* MnC6O2N6H8 (space group C2/m): r2SCAN+rVV10 average spin moment ms per Mn site including the moments it induces 5 μB
* CoNiCa2O6 (space group I4/m, tetragonal): DFT (r2SCAN) average spin moment ms per Co site including the moments it induces 2.99 μB